Compound	Symmetry	Theory	Bare intraband plasma frequency ħω_p [eV]	ħω of the lowest plasmon [eV]	Transparency window width above the plasmon energy [eV]	−Re(ε)/Im(ε) at a wavelength of 633 nm	Total solar absorptance of an opaque surface [%]	T_lum (film thickness 10 nm) [%]
NiCaSr2Ba	P4/mmm	r²SCAN	2.52	4.83	0.00	0.36	45	43